First-principles data

With DFT-r2SCAN, we obtain for Y₂AgAu in P4/mmm an avg. Bader vol. (Y) of 16.4 Å3, an avg. Bader vol. (Ag) of 29.7 Å3 and an avg. Bader vol. (Au) of 31.2 Å3. With r2SCAN+rVV10, we obtain for SrRhBi in P21/m an avg. Bader vol. (Sr) of 21.3 Å3, an avg. Bader vol. (Rh) of 24.3 Å3 and an avg. Bader vol. (Bi) of 42.7 Å3. Calculations on Ac₅TlAl₅ in P-6m2 with DFT-r2SCAN yield an avg. Bader vol. (Ac) of 30.6 Å3, an avg. Bader vol. (Tl) of 45.6 Å3 and an avg. Bader vol. (Al) of 25.0 Å3. With r2SCAN+rVV10, we obtain for C8H13Cl2N5O4Zn in P-1 an avg. Bader vol. (Zn) of 11.6 Å3, an avg. Bader vol. (C) of 6.8 Å3, an avg. Bader vol. (O) of 16.0 Å3, an avg. Bader vol. (N) of 13.9 Å3, an avg. Bader vol. (H) of 4.4 Å3 and an avg. Bader vol. (Cl) of 34.9 Å3. With DFT-r2SCAN, we obtain for La₆AgZn₃ in P2₁/m an avg. Bader vol. (La) of 27.6 Å3, an avg. Bader vol. (Ag) of 32.4 Å3 and an avg. Bader vol. (Zn) of 27.8 Å3. With DFT-r2SCAN, we obtain for BiInO₃ in Pnma an avg. Bader vol. (Bi) of 17.5 Å3, an avg. Bader vol. (In) of 11.5 Å3 and an avg. Bader vol. (O) of 13.2 Å3. With DFT-r2SCAN, we obtain for Hf₂TaIn in P4/mmm an avg. Bader vol. (Hf) of 17.4 Å3, an avg. Bader vol. (Ta) of 23.1 Å3 and an avg. Bader vol. (In) of 25.4 Å3. Calculations on Sr₃Ag₂Au₉ in Immm with DFT-r2SCAN yield an avg. Bader vol. (Sr) of 18.5 Å3, an avg. Bader vol. (Ag) of 18.9 Å3 and an avg. Bader vol. (Au) of 24.4 Å3. Calculations on Yb₅Co₄Ge₁₀ in P4/mbm with DFT-r2SCAN yield an avg. Bader vol. (Yb) of 15.2 Å3, an avg. Bader vol. (Co) of 14.2 Å3 and an avg. Bader vol. (Ge) of 20.0 Å3. Calculations on AgPb₂IBr₄ in C2/m with r2SCAN+rVV10 yield an avg. Bader vol. (Ag) of 20.2 Å3, an avg. Bader vol. (Pb) of 24.7 Å3, an avg. Bader vol. (I) of 42.0 Å3 and an avg. Bader vol. (Br) of 32.5 Å3. With DFT-r2SCAN, we obtain for Ti₃TaCo₂ in P4/mmm an avg. Bader vol. (Ti) of 10.5 Å3, an avg. Bader vol. (Ta) of 22.7 Å3 and an avg. Bader vol. (Co) of 17.1 Å3. With DFT-r2SCAN, we obtain for Tl₂Ag₂PdO₆ in C2/m an avg. Bader vol. (Tl) of 16.7 Å3, an avg. Bader vol. (Ag) of 23.6 Å3, an avg. Bader vol. (Pd) of 10.7 Å3 and an avg. Bader vol. (O) of 13.1 Å3. Calculations on YTa₃O₉ in Pnma with DFT-r2SCAN yield an avg. Bader vol. (Y) of 12.3 Å3, an avg. Bader vol. (Ta) of 8.9 Å3 and an avg. Bader vol. (O) of 12.5 Å3. With DFT-r2SCAN, we obtain for Tl2C2O4 in P21/c an avg. Bader vol. (Tl) of 29.5 Å3, an avg. Bader vol. (C) of 4.4 Å3 and an avg. Bader vol. (O) of 15.2 Å3. Calculations on PbGaO₂Cl in P2₁/m with r2SCAN+rVV10 yield an avg. Bader vol. (Pb) of 24.8 Å3, an avg. Bader vol. (Ga) of 8.7 Å3, an avg. Bader vol. (O) of 14.0 Å3 and an avg. Bader vol. (Cl) of 30.5 Å3. Calculations on CaMn4Se8 in R-3m with DFT-r2SCAN yield an avg. Bader vol. (Ca) of 14.5 Å3, an avg. Bader vol. (Mn) of 10.7 Å3 and an avg. Bader vol. (Se) of 32.8 Å3. With DFT-r2SCAN, we obtain for AgInSn3 in C2/m an avg. Bader vol. (Ag) of 22.4 Å3, an avg. Bader vol. (In) of 26.1 Å3 and an avg. Bader vol. (Sn) of 27.6 Å3. With DFT-r2SCAN, we obtain for orthorhombic BaSi₂ an avg. Bader vol. (Ba) of 28.9 Å3 and an avg. Bader vol. (Si) of 29.8 Å3. Calculations on Y₅ZrSb₆ in C2/m with r2SCAN+rVV10 yield an avg. Bader vol. (Y) of 16.7 Å3, an avg. Bader vol. (Zr) of 16.8 Å3 and an avg. Bader vol. (Sb) of 40.3 Å3. Calculations on PuCl₃ in P6₃/m with r2SCAN+U yield an avg. Bader vol. (Pu) of 19.3 Å3 and an avg. Bader vol. (Cl) of 26.5 Å3. Calculations on Mg₆Pd₂Cu in P-3m1 with DFT-r2SCAN yield an avg. Bader vol. (Mg) of 7.0 Å3, an avg. Bader vol. (Pd) of 44.0 Å3 and an avg. Bader vol. (Cu) of 26.2 Å3. Calculations on TaFeCoZn in F-43m with DFT-r2SCAN yield an avg. Bader vol. (Ta) of 14.2 Å3, an avg. Bader vol. (Fe) of 12.9 Å3, an avg. Bader vol. (Co) of 13.2 Å3 and an avg. Bader vol. (Zn) of 12.0 Å3. With DFT-r2SCAN, we obtain for Zr₃Al in Pm-3m an avg. Bader vol. (Zr) of 19.8 Å3 and an avg. Bader vol. (Al) of 24.4 Å3. Calculations on La₈Rh₂C in C2/m with DFT-r2SCAN yield an avg. Bader vol. (La) of 32.3 Å3, an avg. Bader vol. (Rh) of 31.9 Å3 and an avg. Bader vol. (C) of 18.9 Å3.